formula & space group & method & remark & result \\
\hline
Sn$_3$Zr$_5$N & P6$_3$/mcm, hexagonal & r2SCAN meta-GGA & - & magnetic moment per formula unit 0.00 μB \\
RhZn$_2$BiO$_5$ & Pmc2$_1$, orthorhombic & r²SCAN+rVV10 & - & magnetic moment per formula unit 0.00 μB \\
MoLuO$_3$ & Cmcm, orthorhombic & r2SCAN meta-GGA & the magnetic order is undecided & magnetic moment 0.00 μB/formula unit \\
Pd$_2$PtFe & Fm$\bar{3}$m, cubic & WC & another spin order may be lower & net magnetic moment 3.8 μB per formula unit \\
Co$_2$USi$_2$ & Fmmm, orthorhombic & r2SCAN meta-GGA & another spin order may be lower & net magnetic moment 1.33 μB/formula unit \\
HgCoPb$_2$O$_4$ & P4/mmm, tetragonal & r2SCAN meta-GGA & another spin order may be lower & total magnetic moment 1.99 μB/formula unit \\
SnMnBa$_2$O$_6$ & R$\bar{3}$m, rhombohedral & r2SCAN meta-GGA & - & total magnetic moment 0.00 μB per formula unit \\
Ru$_2$ThB$_2$ & Fddd, orthorhombic & DFT (PBE) & - & total magnetic moment per formula unit 0.00 μB \\